FeCoNi2B4 (Pmm2) by DFT-PBEsol (remark: another spin order may be lower) => magnetic moment per formula unit 1.22 μB
LiC8 (P-3m1) by r2SCAN+rVV10 => total spin moment 0.00 μB per formula unit